{"compound": "K₃Np₃SnS₈", "space_group": "R3̄m, No. 166", "method": "r²SCAN+rVV10", "spin polarization P of the electric current [%]": 18}